First-principles data

Calculations on Ca₂MgPd₂ (space group Immm) with GGA-PBEsol yield a conventional cell volume of 220.3 Å³ and a number of atoms in the cell of 10.
Calculations on Y₂MoO₆ (space group C2/m) with r²SCAN yield a unit cell volume (Z = 4) of 467.3 Å³.
With r2SCAN+U, we obtain for MnTi₂O₄ (space group I4₁/a) a volume of the unit cell (Z = 4) of 325.9 Å³.
Calculations on zinc-blende SiGe (space group F-43m) with MS2 yield a cell volume of 171.1 Å³, a number of formula units Z of 4 and a volume per atom of 21.39 Å³.
With GGA-PBEsol, we obtain for MgCu₂S₂ (space group R-3m) a unit cell volume (hexagonal axes, 15 atoms) of 232.2 Å³.
With r²SCAN, we obtain for CsNaS₂ (space group Imm2) a unit cell volume of 301.9 Å³ and a number of atoms in the cell of 8.
With HSEsol, we obtain for NaLiSn₂Te₃ (space group R3m) a unit-cell volume (hexagonal axes) of 641.1 Å³ and a number of formula units Z of 3.
Calculations on P (space group P4₂/mnm) with LDA yield a cell volume V (4 atoms) of 63.74 Å³.
Calculations on Mg₂SnSiP₄ (space group I-4) with MACE-MPA-0 (machine-learned potential) yield a volume of the conventional unit cell of 370.7 Å³ and a number of formula units Z of 2.
With PET-MAD-S 1.6 (machine-learned potential), we obtain for Hf₃W₃Zr₂C₄ (space group P3m1) a volume of the conventional unit cell of 177.6 Å³ and a number of formula units Z of 1.
With SevenNet-0 (machine-learned potential), we obtain for As₂TaOsO₈ (space group I-4) a conventional cell volume of 287.3 Å³, a number of formula units Z of 2 and a volume per atom of 11.97 Å³.
Calculations on In₄P₂AsSb (space group Pmm2) with GFN1-xTB (tight binding) yield a volume of the unit cell of 229.6 Å³ and a number of formula units Z of 1.